Compound	System	Theory	Median free path (heat carriers) [nm]	Median speed (heat carriers) [km/s]	Median lifetime (heat carriers) [ps]
alpha-SnS	calculated at 600 K	r²SCAN+rVV10	5.8	1.7	3.7